## Co(ClO$_{2}$)Cl$_{2}$ (space group Cmcm, No. 63)
r2SCAN+U results
net magnetic moment: 0.00 μB per formula unit

## GdPdBi (space group F-43m, No. 216)
PBEsol results
remark: other calculations of this phase find no net moment
net magnetic moment: 7.00 μB per formula unit

## Ca$_{2}$MgCd$_{3}$ (space group P6$_{3}$/mmc, No. 194)
r2SCAN results
net magnetic moment: 0.00 μB per formula unit

## AlP (space group Pbam, No. 55)
r2SCAN+rVV10 results
net magnetic moment: 0.00 μB per formula unit